First-principles data

Formula, Symmetry, Method, Result
triclinic Ba2Cr5S10, "P-1, #2", r2SCAN meta-GGA, energy above the convex hull 32 meV atom⁻¹; cohesive energy of the solid 4.35 eV per atom; total density of states (TDOS) at E_F 0.27 per eV per atom; bare Sommerfeld coefficient 10.7 mJ/(mol K²); crystallographic density D_x 4.13 g cm⁻³
orthorhombic TaNb3Ru2, "Cmmm, #65", r2SCAN meta-GGA, energy above the convex hull 62 meV atom⁻¹; cohesive energy of the solid 6.89 eV per atom; total density of states (TDOS) at E_F 0.45 per eV per atom; bare Sommerfeld coefficient 6.30 mJ/(mol K²); crystallographic density D_x 11.16 g cm⁻³; SOC-corrected formation energy -0.251 eV per atom